DFT results

Task: estimate the r2SCAN with HSE06 band edges result for the point defect Zn_In in corundum-type In2O3 (Δμ at the growth limit of lowest defect ΔH_f).
Answer: defect formation energy ΔH_D,q (q = +1, E_F = E_V) 2.37 eV, defect formation energy ΔH_D,q (q = 0, E_F = E_V) 2.10 eV and defect formation energy ΔH_D,q (q = -1, E_F = E_V) 3.27 eV

Task: estimate the r2SCAN+rVV10 with HSE06 band edges result for the point defect V_Se in rhombohedral Bi2Se3 in No. 166 (Wyckoff position 6c at (0, 0, 0.21), growth conditions giving the defect its lowest formation energy) (remark: further charges may be stable).
Answer: defect formation energy ΔH_D,q (q = +2, E_F = E_V) -0.02 eV, defect formation energy ΔH_D,q (q = +1, E_F = E_V) 0.60 eV and defect formation energy ΔH_D,q (q = 0, E_F = E_V) 1.04 eV

Task: estimate the r2SCAN with HSE06 band edges result for interstitial H in kyanite (Al2SiO5) in P-1 (in the growth that favours it most).
Answer: defect formation energy ΔH_D,q (q = +1, E_F = E_V) -2.05 eV and defect formation energy ΔH_D,q (q = -1, E_F = E_V) 7.73 eV

Q: What does r2SCAN+rVV10 with HSE06 band edges give for the point defect V_Al in GaAlTe3 in No. 9 (Δμ at the growth limit of lowest defect ΔH_f) (remark: further charges may be stable)?
A: The defect formation energy ΔH_D,q (q = -1, E_F = E_V) is 1.66 eV, the defect formation energy ΔH_D,q (q = -2, E_F = E_V) is 2.67 eV and the defect formation energy ΔH_D,q (q = -3, E_F = E_V) is 3.92 eV.

Q: What does r2SCAN with HSE06 band edges give for interstitial O in Sc2W3O12 in Pbcn (in the growth that favours it most) (remark: further charges may be stable)?
A: The defect formation energy ΔH_D,q (q = +2, E_F = E_V) is 1.41 eV, the defect formation energy ΔH_D,q (q = +1, E_F = E_V) is 1.29 eV, the defect formation energy ΔH_D,q (q = 0, E_F = E_V) is 2.28 eV, the defect formation energy ΔH_D,q (q = -1, E_F = E_V) is 5.45 eV and the defect formation energy ΔH_D,q (q = -2, E_F = E_V) is 8.45 eV.

Task: estimate the r2SCAN with HSE06 band edges result for the point defect V_Te in Ag6W3O8(TeO3)4 in No. 15 (8f site at (0.23, 0.37, 0.65), in equilibrium with the host's decomposition products).
Answer: defect formation energy ΔH_D,q (q = +1, E_F = E_V) 3.88 eV, defect formation energy ΔH_D,q (q = 0, E_F = E_V) 4.49 eV, defect formation energy ΔH_D,q (q = -1, E_F = E_V) 5.15 eV, defect formation energy ΔH_D,q (q = -3, E_F = E_V) 7.40 eV and defect formation energy ΔH_D,q (q = -4, E_F = E_V) 8.82 eV

Task: estimate the r2SCAN with HSE06 band edges result for the point defect V_Cu in Bi4Cu4S9 in No. 62 (Wyckoff position 4c at (0.31, 0.25, 0.66), growth conditions giving the defect its lowest formation energy) (remark: further charges may be stable).
Answer: defect formation energy ΔH_D,q (q = -1, E_F = E_V) 0.88 eV

Q: What does r2SCAN with HSE06 band edges give for the point defect V_Rb in Rb4Mg3H10 in No. 64 (8f site at (0, 0.24, 0.1), in equilibrium with the host's decomposition products)?
A: The defect formation energy ΔH_D,q (q = +1, E_F = E_V) is 0.80 eV and the defect formation energy ΔH_D,q (q = -1, E_F = E_V) is 4.17 eV.

Q: What does r2SCAN with HSE06 band edges give for the point defect Mg_Cu in 2H-YCuO2 in No. 194 (Δμ at the growth limit of lowest defect ΔH_f)?
A: The defect formation energy ΔH_D,q (q = +1, E_F = E_V) is 0.94 eV, the defect formation energy ΔH_D,q (q = 0, E_F = E_V) is 3.45 eV, the defect formation energy ΔH_D,q (q = -1, E_F = E_V) is 6.05 eV, the defect formation energy ΔH_D,q (q = -2, E_F = E_V) is 9.67 eV and the defect formation energy ΔH_D,q (q = -3, E_F = E_V) is 12.91 eV.

Task: estimate the r2SCAN+rVV10 with HSE06 band edges result for the point defect Te_Se in ordered Sr0.5Ca0.5Te0.5Se0.5 in No. 160 (Δμ at the growth limit of lowest defect ΔH_f).
Answer: defect formation energy ΔH_D,q (q = 0, E_F = E_V) -0.03 eV

Q: What does r2SCAN+rVV10 with HSE06 band edges give for Sn on Sb's site in rhombohedral SbI3 in R-3 (in equilibrium with the phases into which the crystal would decompose)?
A: The defect formation energy ΔH_D,q (q = +1, E_F = E_V) is -0.12 eV, the defect formation energy ΔH_D,q (q = 0, E_F = E_V) is 0.42 eV and the defect formation energy ΔH_D,q (q = -1, E_F = E_V) is 1.33 eV.

Task: estimate the r2SCAN with HSE06 band edges result for the point defect Pr_Sr in SrZnPF in No. 129 (Δμ at the growth limit of lowest defect ΔH_f) (remark: further charges may be stable).
Answer: defect formation energy ΔH_D,q (q = +1, E_F = E_V) -0.81 eV and defect formation energy ΔH_D,q (q = 0, E_F = E_V) 0.89 eV

Task: estimate the r2SCAN with HSE06 band edges result for the point defect S_Cl in Tm4O4(BO3)Cl in No. 14 (Δμ at the growth limit of lowest defect ΔH_f).
Answer: defect formation energy ΔH_D,q (q = +3, E_F = E_V) -2.08 eV, defect formation energy ΔH_D,q (q = +2, E_F = E_V) -0.69 eV, defect formation energy ΔH_D,q (q = +1, E_F = E_V) -0.09 eV, defect formation energy ΔH_D,q (q = 0, E_F = E_V) 1.59 eV and defect formation energy ΔH_D,q (q = -1, E_F = E_V) 3.68 eV

Q: What does r2SCAN with HSE06 band edges give for the point defect Si_B in CaB2C2 in No. 140 (Δμ at the growth limit of lowest defect ΔH_f)?
A: The defect formation energy ΔH_D,q (q = +1, E_F = E_V) is 0.76 eV and the defect formation energy ΔH_D,q (q = 0, E_F = E_V) is 1.73 eV.

Q: What does r2SCAN with HSE06 band edges give for the point defect C_P in ordered CdSn0.5Ge0.5P2 in No. 82 (Δμ at the growth limit of lowest defect ΔH_f)?
A: The defect formation energy ΔH_D,q (q = +3, E_F = E_V) is 3.88 eV, the defect formation energy ΔH_D,q (q = 0, E_F = E_V) is 3.22 eV and the defect formation energy ΔH_D,q (q = -1, E_F = E_V) is 3.25 eV.

Task: estimate the r2SCAN with HSE06 band edges result for the point defect Fe_Zn in double perovskite Sr2ZnWO6 in No. 14 (Δμ at the growth limit of lowest defect ΔH_f) (remark: further charges may be stable; The perfect crystal gains by a distortion that a defect or a carrier set off in another calculation, so it is probably unstable at 0 K, and these numbers are for the undistorted form).
Answer: defect formation energy ΔH_D,q (q = +3, E_F = E_V) -5.61 eV, defect formation energy ΔH_D,q (q = +2, E_F = E_V) -4.41 eV, defect formation energy ΔH_D,q (q = +1, E_F = E_V) -3.04 eV, defect formation energy ΔH_D,q (q = 0, E_F = E_V) 0.08 eV, defect formation energy ΔH_D,q (q = -1, E_F = E_V) 4.02 eV and defect formation energy ΔH_D,q (q = -2, E_F = E_V) 8.21 eV

Task: estimate the r2SCAN with HSE06 band edges result for N on O's site in La2MgPtO6 in P21/c (site 4e at 0.26 0.71 0.04, in the growth that favours it most).
Answer: defect formation energy ΔH_D,q (q = 0, E_F = E_V) 3.82 eV and defect formation energy ΔH_D,q (q = -1, E_F = E_V) 5.57 eV

Q: What does r2SCAN with HSE06 band edges give for the point defect H_i in InPS4 in No. 82 (Δμ at the growth limit of lowest defect ΔH_f)?
A: The defect formation energy ΔH_D,q (q = +1, E_F = E_V) is -0.33 eV, the defect formation energy ΔH_D,q (q = 0, E_F = E_V) is 1.97 eV and the defect formation energy ΔH_D,q (q = -1, E_F = E_V) is 3.79 eV.

Task: estimate the r2SCAN+rVV10 with HSE06 band edges result for the point defect As_Se in NaSmSe2 in No. 166 (Δμ at the growth limit of lowest defect ΔH_f).
Answer: defect formation energy ΔH_D,q (q = +3, E_F = E_V) 0.80 eV, defect formation energy ΔH_D,q (q = 0, E_F = E_V) 1.18 eV and defect formation energy ΔH_D,q (q = -1, E_F = E_V) 2.23 eV

Task: estimate the r2SCAN with HSE06 band edges result for Al on Sn's site in SrSnSi3O9 in P-6c2 (in the growth that favours it most) (remark: further charges may be stable).
Answer: defect formation energy ΔH_D,q (q = -1, E_F = E_V) 3.50 eV

Task: estimate the r2SCAN+rVV10 with HSE06 band edges result for Sr on Cs's site in anti-CdCl2-type Cs2O in R-3m (in the growth that favours it most).
Answer: defect formation energy ΔH_D,q (q = +1, E_F = E_V) -0.82 eV, defect formation energy ΔH_D,q (q = 0, E_F = E_V) 0.91 eV and defect formation energy ΔH_D,q (q = -1, E_F = E_V) 3.82 eV

Q: What does r2SCAN with HSE06 band edges give for the point defect Cl_O in CsSi(P2O7)F in No. 4 (at (0.3, 0.39, 0.41) on Wyckoff site 2a, growth optimized to form this defect) (remark: further charges may be stable)?
A: The defect formation energy ΔH_D,q (q = +1, E_F = E_V) is -2.21 eV, the defect formation energy ΔH_D,q (q = 0, E_F = E_V) is 2.12 eV and the defect formation energy ΔH_D,q (q = -1, E_F = E_V) is 5.84 eV.

Task: estimate the r2SCAN with HSE06 band edges result for the point defect Se_S in ordered ZnSe0.5S0.5 in No. 156 (Δμ at the growth limit of lowest defect ΔH_f).
Answer: defect formation energy ΔH_D,q (q = 0, E_F = E_V) -0.01 eV

Task: estimate the r2SCAN with HSE06 band edges result for the point defect H_i in K2LiAlP2 in No. 72 (Δμ at the growth limit of lowest defect ΔH_f).
Answer: defect formation energy ΔH_D,q (q = +1, E_F = E_V) 0.29 eV and defect formation energy ΔH_D,q (q = -1, E_F = E_V) 3.16 eV